Co2Pt2Rh3 (R3m) by GGA-PBEsol => unit cell volume (hexagonal axes, 21 atoms) 278.6 Å³